Calculated properties

| formula | symmetry | theory | width of the Fermi-level window between the doping limits [eV] |
|---|---|---|---|
| cubic Sc$_2$GeSe$_4$ | Fd$\bar{3}$m | derived from HSE06, and from the study of doping limits (r2SCAN+rVV10, against HSE06's band edges) | 0.50 |
| wurtzite-derived Mg$_2$PN$_3$ | - | derived from HSE06, and from the study of doping limits (r2SCAN, against HSE06's band edges) | 3.80 |
| orthorhombic Zn$_2$TaN$_3$ | Cmc2$_1$ | derived from HSE06+D3, and from the study of doping limits (r2SCAN, against HSE06's band edges) | 2.02 |
| orthorhombic Li$_4$GeSe$_4$ | Pnma | derived from HSE06, and from the study of doping limits (r2SCAN+rVV10, against HSE06's band edges) | 1.22 |